First-principles data

With r2SCAN+U, we obtain for Li3Cr4O8 (R-3m) a volume of the conventional unit cell (hexagonal axes) of 419.0 Å³ and a number of formula units Z of 3.
With r2SCAN, we obtain for MoSi2-type Au2Al (I4/mmm, No. 139) a unit cell volume (6 atoms) of 98.28 Å³ and a volume per atom of 16.38 Å³.
Calculations on barium strontium praseodymium oxide (Ba24Sr7PrO32) (R3m, No. 160) with r2SCAN yield a unit cell volume (hexagonal axes) of 3911 Å³ and a number of atoms in the cell of 192.
With PET-OMAD-S (machine-learned potential), we obtain for BaSrAgBi (F-43m) a unit cell volume (Z = 4) of 535.5 Å³.
With revPBE, we obtain for intermetallic NiCdIn8 (C222, No. 21) a volume of the unit cell (20 atoms) of 529.7 Å³ and a volume per atom of 26.48 Å³.
With r2SCAN, we obtain for Sc3O4Cl (Cmcm, No. 63) a unit-cell volume of 440.6 Å³ and a number of atoms in the cell of 32.
Calculations on Ag4Zn2TiGeSe8 (C2) with SevenNet-0 (machine-learned potential) yield a volume of the conventional unit cell of 833.6 Å³ and a number of formula units Z of 2.
With LDA, we obtain for SnSi2 (I4/mmm) a conventional cell volume (6 atoms) of 111.8 Å³ and a volume per atom of 18.63 Å³.
With r2SCAN+rVV10, we obtain for calcium magnesium oxide (Ca3MgO4) (P4/mmm, No. 123) a cell volume V of 101.7 Å³ and a number of atoms in the cell of 8.
Calculations on LuHO (F-43m, No. 216) with r2SCAN+rVV10 yield a cell volume of 134.8 Å³, a number of atoms in the cell of 12 and a volume per atom of 11.23 Å³.
With r2SCAN+rVV10, we obtain for C8H18Cl2N6O4Pt (P-1) a volume of the unit cell of 357.2 Å³ and a number of atoms in the cell of 39.
With PBEsol, we obtain for intermetallic CoAl3 (R-3m, No. 166) a volume of the unit cell (hexagonal axes) of 167.9 Å³, a number of formula units Z of 3 and a volume per atom of 13.99 Å³.
With PBEsol, we obtain for bcc K (remark: doubtful) a volume of the conventional unit cell (2 atoms) of 138.3 Å³.
Calculations on titanium iron silicide (TiFe5Si2) (I41/amd, No. 141) with PBE yield a volume of the unit cell (Z = 4) of 358.1 Å³.
Calculations on Si2GeC (P-4m2, No. 115) with GFN1-xTB (tight binding) yield a cell volume (4 atoms) of 65.23 Å³.
Calculations on lithium cobalt manganese oxide (Li2Co3MnO8) (R-3m, No. 166) with r2SCAN+U yield a cell volume (hexagonal axes) of 385.1 Å³ and a number of formula units Z of 3.
Calculations on Ti2Cu3Ga (P4/mmm) with HSE06 yield a unit cell volume of 85.26 Å³, a number of atoms in the cell of 6 and a volume per atom of 14.21 Å³.
Calculations on LiBi2O5(OH) (P1, No. 1) with r2SCAN+rVV10 yield a cell volume V of 125.1 Å³ and a number of formula units Z of 1.
Calculations on intermetallic Pd2Pt3Ag4 (Fmm2, No. 42) with HISS yield a unit cell volume of 574.6 Å³ and a number of atoms in the cell of 36.
Calculations on wurtzite GaAs with GFN1-xTB (tight binding) yield a cell volume V of 96.26 Å³, a number of formula units Z of 2 and a volume per atom of 24.06 Å³.
With PBE, we obtain for yttrium palladium gallium oxide (YPdGaO4) (I4mm, No. 107) a cell volume of 190.8 Å³ and a number of formula units Z of 2.
Calculations on intermetallic Sc2Zn5Cd (Amm2, No. 38) with r2SCAN yield a cell volume of 273.4 Å³ and a number of atoms in the cell of 16.
With HSE06, we obtain for GaPO4 (P2/c, No. 13) a unit cell volume of 484.6 Å³ and a number of formula units Z of 6.
With PBE, we obtain for Cd2STe (P-4m2, No. 115) a cell volume (4 atoms) of 123.6 Å³ and a volume per atom of 30.89 Å³.
With PBE, we obtain for tin silicide (SnSi7) (P-43m, No. 215) a volume of the unit cell (8 atoms) of 176.7 Å³.
With PBEsol, we obtain for CdSnPSb (R3m, No. 160) a cell volume (hexagonal axes, 12 atoms) of 359.3 Å³ and a volume per atom of 29.94 Å³.
With r2SCAN, we obtain for lithium magnesium nitride (LiMgN) (F-43m, No. 216) a unit-cell volume (Z = 4) of 122.8 Å³.
With HSE06, we obtain for Ba2CaF6 (Fm-3m) a cell volume of 602.3 Å³ and a number of atoms in the cell of 36.
With r2SCAN+rVV10, we obtain for TaTeCl9 (P-1, No. 2) a unit cell volume (22 atoms) of 596.9 Å³ and a volume per atom of 27.13 Å³.
Calculations on TiFeCoZn (P-4m2) with r2SCAN yield a volume of the conventional unit cell (16 atoms) of 202.4 Å³.
Calculations on C15 HfZn2 (Fd-3m, No. 227) with PET-OMat-S (machine-learned potential) yield a unit cell volume (Z = 8) of 396.5 Å³.
With PBEsol, we obtain for intermetallic Li2SrHg2 (I4/mmm, No. 139) a unit cell volume of 226.6 Å³ and a number of formula units Z of 2.